1. BS [P-3m1], temperature: 300: Boltzmann equation in r²SCAN+rVV10 mean width of the phonons, as a share of their frequency, in r2SCAN with dispersion forces at 300 K 0.2 %, share of the lattice thermal conductivity that is tunnelling between modes at 300 K by the Boltzmann equation in r2SCAN 0.11 %